Simulation summary

| Formula | Method | Remark | Result |
|---|---|---|---|
| film of MnPd (001) (P4/mmm) on Sb2Se3 (100) (Pnma) | r2SCAN+rVV10 | this method failed a lab check: work of separation | work of separation 1.64 J/m² |
| film of ZrSiSe (001) (P4/nmm) on Hf5Te4 (110) (I4/m) | r2SCAN+rVV10 | - | work of separation 0.839 J/m²; shortest distance across 2.74 Å; contact potential 1.46 eV |
| film of YScO3 (100) (Pnma) on ZnS (100) (F-43m), fit 2 | r2SCAN+rVV10 | - | work of separation 0.917 J/m²; shortest distance across 1.94 Å; interface dipole -1.03 eV |
| film of ZnTe (110) (F-43m) on CoF2 (110) (P4_2/mnm) | r2SCAN+rVV10 | - | work of separation 0.36 J/m²; shortest distance across 2.13 Å; interface dipole -0.36 eV |
| film of Al (100) (Fm-3m) on BaAl2Te4 (100) (P4/nbm) | r2SCAN+rVV10 | this method failed a lab check: work of separation | work of separation 0.300 J/m² |
| film of Rh (100) (Fm-3m) on Ba2PdF6 (100) (Cmce) | r2SCAN+rVV10 | this method failed a lab check: work of separation | work of separation 0.944 J/m² |
| Cu3Au (111) coating on TaN-terminated Ta2N (−12−11) | r2SCAN+rVV10 | - | work of separation 3.14 J/m²; work of adhesion (at most twice the metal's surface energy) 3.14 J/m²; contact angle 22 degrees; spacing 2.14 Å |
| film of Cu2ZnGeSe4 (001) (I-42m) on AlInN2 (010) (Pmc2_1) [wurtzite (10-10)], fit 2 | r2SCAN+rVV10 | - | work of separation 1.29 J/m²; shortest distance across 1.89 Å; interface dipole -0.0379 eV |
| film of TaB (010) (Cmcm) on BP (110) (F-43m), fit 2 | r2SCAN+rVV10 | this method failed a lab check: work of separation | work of separation 4.27 J/m² |
| film of FeNi (100) (P4/mmm) on TaB2 (10-11) (P6/mmm) | r2SCAN+rVV10 | - | work of separation 3.79 J/m²; shortest distance across 1.90 Å; contact potential -0.03 eV |
| Cmcm MgTi2O5(001) on Fm-3m PbS(111) | r2SCAN+rVV10 | - | work of separation 0.48 J/m²; shortest distance across 2.48 Å; interface dipole -0.52 eV |
| film of LuIr2 (111) (Fd-3m) on BN (0001) (P6_3/mmc) | r2SCAN+rVV10 | this method failed a lab check: work of separation | work of separation 0.599 J/m² |